First-principles data

compound, method, remark, static εzz of the film (z along the normal)
trigonal SiO2(10-10)/WC(11-20), r2SCAN+rVV10, this method missed its lab check, 4.60
hexagonal BN(0001)/WC(11-20), r2SCAN+rVV10, this method missed its lab check, 3.25
monoclinic HfO2(10-1)/NiSi(011), r2SCAN+rVV10, this method missed its lab check, 16.2
C2/c Nb2O5(100) on P63mc MoN(11-20), r2SCAN+rVV10, it rests on a soft mode; this method missed its lab check, 39.5
"hexagonal Si3N4(10-10)/Al(110), which rearranged", r2SCAN+rVV10, this method missed its lab check, 7.78
AlF3(01-12)/TaC(100), r2SCAN+rVV10, this method missed its lab check, 4.87
AlGaN2(100)/MoN(11-20), r2SCAN+rVV10, this method missed its lab check, 8.75
LaOF(001)/cubic TaN(100), r2SCAN+rVV10, this method missed its lab check, 10.7